First-principles data

CdCu₂Li (P6₃/mmc)
functional: DFT-PBEsol
cell volume V: 116.9 Å³
number of atoms in the cell: 8

HfPd5 (P2/m)
functional: DFT-r2SCAN
conventional cell volume: 93.34 Å³
number of atoms in the cell: 6

PdSi₆ (P2₁/m)
functional: DFT-r2SCAN
conventional cell volume: 1058 Å³
number of formula units Z: 8

Mo₂YN₃ (I4̄m2)
functional: DFT-r2SCAN
cell volume V: 316.6 Å³
number of formula units Z: 4

ZnLaSi (Pmmm)
functional: DFT-PBEsol
unit cell volume (Z = 2): 129.6 Å³
volume per atom: 21.59 Å³

vacancy-ordered double perovskite Rb2TeCl6 (Fm-3m)
functional: DFT-PBEsol
volume of the conventional unit cell (Z = 4): 1051 Å³
volume per atom: 29.20 Å³

W₅LuB₄ (Pmmm)
functional: DFT-r2SCAN
volume of the conventional unit cell (20 atoms): 240.8 Å³

ZnCaAsBr (R3m)
functional: DFT-PBEsol
volume of the conventional unit cell (hexagonal axes): 397.1 Å³
number of atoms in the cell: 12
volume per atom: 33.09 Å³

CuAsSe (Pnma)
functional: PET-OMAD-S (machine-learned potential)
unit-cell volume (12 atoms): 252.8 Å³

PtRhNiAl3 (Cmmm)
functional: PET-OMAD-S (machine-learned potential)
cell volume V: 313.4 Å³
number of atoms in the cell: 24
volume per atom: 13.06 Å³

LiBeSO₄F (P1̄)
functional: DFT-HSE06
volume of the conventional unit cell: 192.3 Å³
number of formula units Z: 2

Ga₃AsSb₂ (Imm2)
functional: DFT-PBE
cell volume V (Z = 2): 334.4 Å³
volume per atom: 27.87 Å³

LaIrP (I41md)
functional: DFT-r2SCAN
unit cell volume (Z = 4): 247.7 Å³

SnInFe₁₀ (C2/m)
functional: SevenNet-l3i5 (machine-learned potential)
cell volume: 317.4 Å³
number of formula units Z: 2

ZnPtGe (P4₂/mmc)
functional: DFT-PBEsol
conventional cell volume (6 atoms): 102.5 Å³
volume per atom: 17.09 Å³

LaNbO4 (P-4m2)
functional: DFT-PBEsol
unit cell volume: 74.16 Å³
number of formula units Z: 1
volume per atom: 12.36 Å³

VSc₃N₄ (P2/c)
functional: DFT-r2SCAN
unit-cell volume (Z = 2): 172.1 Å³

ordered Ge₀.₆Si₀.₄ (I4₁/amd)
functional: DFT-HSE06
conventional cell volume: 433.3 Å³
number of atoms in the cell: 20

Zr3ScFe2Pd2 (I4mm)
functional: DFT-PBEsol
volume of the conventional unit cell (Z = 2): 265.2 Å³
volume per atom: 16.58 Å³

RhPt₂CuO₆ (C2/m)
functional: r2SCAN+U
volume of the conventional unit cell: 283.4 Å³
number of atoms in the cell: 20
volume per atom: 14.17 Å³

Na₂Si₄O₉ (Ccc2)
functional: r2SCAN+rVV10
volume of the conventional unit cell: 836.4 Å³
number of atoms in the cell: 60

4H-SiC
functional: DFT (LDA)
unit cell volume (8 atoms): 81.46 Å³
volume per atom: 10.18 Å³

KSbI4 (C2/m)
functional: r2SCAN+D3(BJ)
unit cell volume: 515.3 Å³
number of formula units Z: 2
volume per atom: 42.94 Å³

NiPtHf₂Si₂ (R3m)
functional: LAK
volume of the unit cell (hexagonal axes, 18 atoms): 317.3 Å³

La₅S₄Br (R3̄m)
functional: rev-vdW-DF2
unit-cell volume (hexagonal axes): 768.9 Å³
number of formula units Z: 3

GaNiMgSr (R3m)
functional: SevenNet-l3i5 (machine-learned potential)
unit cell volume (hexagonal axes): 276.0 Å³
number of formula units Z: 3

MnCoPtNi (Pmmm)
functional: DFT-PBEsol
conventional cell volume (4 atoms): 47.49 Å³
volume per atom: 11.87 Å³

Ga₂PtPdCa (I4̄m2)
functional: DFT-r2SCAN
cell volume V (Z = 2): 186.0 Å³
volume per atom: 18.60 Å³

Zr3TiAg2Cu2 (I4mm)
functional: PET-OMat-S (machine-learned potential)
unit cell volume: 290.6 Å³
number of formula units Z: 2
volume per atom: 18.16 Å³

ScPt2Zn (P4/mmm)
functional: DFT-r2SCAN
unit cell volume: 63.75 Å³
number of atoms in the cell: 4
volume per atom: 15.94 Å³

Hf2TiO6 (P-3m1)
functional: DFT-PBEsol
volume of the conventional unit cell: 91.56 Å³
number of atoms in the cell: 9

Al₄InScN₆ (Cm)
functional: DFT (LDA)
unit cell volume: 276.7 Å³
number of formula units Z: 2